| Crystal | Space group | Functional | Result |
|---|---|---|---|
| orthorhombic WTi3 | Cmcm | PBEsol+SOC | superconducting gap Δ 3.2 meV; relative width of the superconducting gap distribution 22 %; λ_L 86 nm; coherence length in the superconducting state 5.9 nm; renormalized Sommerfeld coefficient γ_0(1 + λ_ep) 37 mJ/(K² mol of formula units); D(E_F) including both spins 1.59 per eV per atom |
| rhombohedral AuNi2Ge4 | R-3m | DFT-r2SCAN | superconducting gap Δ 0.030 meV; λ_L 41 nm; coherence length in the superconducting state 3900 nm; renormalized Sommerfeld coefficient γ_0(1 + λ_ep) 7.5 mJ/(K² mol of formula units); D(E_F) including both spins 0.33 per eV per atom; unscreened plasma frequency 5.8 eV |
| tetragonal ZnRh4Sr2As3 | P-4m2 | DFT-r2SCAN | superconducting gap Δ 0.29 meV; relative width of the superconducting gap distribution 54 %; λ_L 69 nm; coherence length in the superconducting state 190 nm; renormalized Sommerfeld coefficient γ_0(1 + λ_ep) 19 mJ/(K² mol of formula units); D(E_F) including both spins 0.52 per eV per atom |
| Ti5P3 | Pnma | DFT-PBEsol | superconducting gap Δ 0.41 meV; relative width of the superconducting gap distribution 35 %; λ_L 140 nm; coherence length in the superconducting state 57 nm; renormalized Sommerfeld coefficient γ_0(1 + λ_ep) 18 mJ/(K² mol of formula units); D(E_F) including both spins 0.61 per eV per atom |
| monoclinic Rh2RuLa4 | C2/m | DFT-r2SCAN | superconducting gap Δ 0.025 meV; λ_L 89 nm; coherence length in the superconducting state 2300 nm; renormalized Sommerfeld coefficient γ_0(1 + λ_ep) 11 mJ/(K² mol of formula units); D(E_F) including both spins 0.46 per eV per atom; unscreened plasma frequency 2.6 eV |
| rhombohedral Ti4N3 | R-3m | DFT-r2SCAN | superconducting gap Δ 0.41 meV; relative width of the superconducting gap distribution 52 %; λ_L 67 nm; coherence length in the superconducting state 120 nm; renormalized Sommerfeld coefficient γ_0(1 + λ_ep) 11 mJ/(K² mol of formula units); D(E_F) including both spins 0.45 per eV per atom |